DFT results

SrWN3 (P1) by r2SCAN+rVV10 => unit cell volume (10 atoms) 141.8 Å³, volume per atom 14.18 Å³
B1 ZnS by SevenNet-l3i5 (machine-learned potential) => unit cell volume (Z = 4) 134.1 Å³
YAlO3 (R32) by GGA-PBEsol => unit cell volume (hexagonal axes) 339.4 Å³, number of atoms in the cell 30, volume per atom 11.31 Å³
fcc Ir (Fm-3m) by GGA-PBE => unit cell volume 58.11 Å³, number of atoms in the cell 4